When W$_{2}$Fe$_{3}$P in P6$_{3}$/mmc, hexagonal is calculated with DFT-PBEsol, the cell volume V (12 atoms) is 140.1 Å³.
When K4(CO3)(O2) in P21 is calculated with DFT-PBEsol, the cell volume is 336.0 Å³ and the number of formula units Z is 2.
When ZnMn4S5 in I-4m2 is calculated with r²SCAN+rVV10, the unit cell volume is 412.8 Å³, the number of formula units Z is 2 and the volume per atom is 20.64 Å³.
We ran DFT-r2SCAN on Hf2OsZn in Fm-3m and found that its unit cell volume (Z = 4) is 280.2 Å³.
We ran DFT-r2SCAN on Ba$_{2}$RuPdGa$_{6}$ in R-3m, rhombohedral and found that its volume of the conventional unit cell (hexagonal axes, Z = 3) is 669.9 Å³.
When Fe$_{5}$B$_{2}$ in C2/c, monoclinic is calculated with vdW-DF-cx, the cell volume V is 262.1 Å³ and the number of formula units Z is 4.
When CsRbPb2Br6 in P4/mmm is calculated with PET-OMat-S+D3(BJ) (machine-learned potential), the volume of the unit cell (10 atoms) is 413.8 Å³.
We ran r²SCAN+rVV10 on LuNi$_{5}$Sn in Pnma, orthorhombic and found that its unit-cell volume (28 atoms) is 378.6 Å³.
We ran r²SCAN+rVV10 on Zn$_{3}$P$_{2}$F$_{2}$ in P2, monoclinic and found that its unit cell volume is 112.1 Å³ and its number of atoms in the cell is 7.
We ran DFT (LDA) on OsIrS4 in P2/m and found that its unit cell volume (Z = 1) is 98.07 Å³.
When Bi$_{2}$MnFeO$_{6}$ in R3, rhombohedral is calculated with PET-OMat-S (machine-learned potential), the unit cell volume (hexagonal axes) is 386.0 Å³ and the number of formula units Z is 3.
We ran DFT-r2SCAN on Sc5Bi4Se in Immm and found that its unit cell volume is 517.1 Å³, its number of atoms in the cell is 20 and its volume per atom is 25.86 Å³.
We ran DFT-r2SCAN on SrMg6Zn2 in P4/mmm and found that its unit-cell volume is 210.3 Å³ and its number of atoms in the cell is 9.
When Cd2La2Sb2N in I4/mmm is calculated with DFT-PBEsol, the cell volume is 348.9 Å³ and the number of atoms in the cell is 14.
When InAl$_{2}$Sb$_{2}$As in Imm2, orthorhombic is calculated with DFT-PBEsol, the cell volume (Z = 2) is 344.8 Å³.
We ran DFT-r2SCAN on Cd5HgTe6 in C2 and found that its unit cell volume (24 atoms) is 846.9 Å³ and its volume per atom is 35.29 Å³.